Computed values

P4/nmm BaHfN2(001) on R-3m Ba3As2O8(0001) was studied in r2SCAN+rVV10, where its interfacial work of separation equals 0.61 J/m^2, its shortest interatomic distance across the interface equals 2.83 angstrom and its interface dipole equals 0.49 eV.
Within r2SCAN+rVV10, Pnma YCuS2(100) on Pmc21 InGaN2(010) [wurtzite (10-10)] is found to have an interfacial work of separation of 1.41 J/m^2, a shortest interatomic distance across the interface of 2.28 angstrom and an interface dipole of 1.13 eV.